A15 Cr$_{3}$Ir by SevenNet-l3i5 (machine-learned potential) -> unit cell volume 100.5 Å³, number of formula units Z 2